## FePt3 in I4/mmm
SevenNet-l3i5 (machine-learned potential) results
remark: not the ground state
unit cell volume: 117.4 Å³
number of atoms in the cell: 8

## orthorhombic SrPbHf2O6 in Imm2, no. 44
MACE-MPA-0 (machine-learned potential) results
unit cell volume: 282.1 Å³
number of formula units Z: 2